{"formula": "Sr₂AlTaO₆", "sg": "C2/m, No. 12", "xc": "DFT (PBEsol)", "volume of the conventional unit cell (Z = 2) [Å³]": 235.2}